Simulation summary

With r2SCAN, we obtain for Tm2Ni2In in #65 an absorption of a small sphere in water (400 to 700 nm) of 19 μm²/μm³ and an absorption of a small sphere in water (700 to 1350 nm) of 5.9 μm²/μm³.

With r2SCAN, we obtain for Cu2BeGeSe4 in #121 an absorption of a small sphere in water (400 to 700 nm) of 7.0 μm²/μm³ and an absorption of a small sphere in water (700 to 1350 nm) of 3.5 μm²/μm³.

Calculations on BaPd3Sb2 in #12 with r2SCAN yield an absorption of a small sphere in water (400 to 700 nm) of 24 μm²/μm³ and an absorption of a small sphere in water (700 to 1350 nm) of 8.2 μm²/μm³.

Calculations on CaIrB in #64 with r2SCAN yield an absorption of a small sphere in water (400 to 700 nm) of 17 μm²/μm³ and an absorption of a small sphere in water (700 to 1350 nm) of 5.8 μm²/μm³.